Calculated properties

[r²SCAN+rVV10] NaAg5Br8 in I-4: mean atomic volume = 24.9 Å^3/atom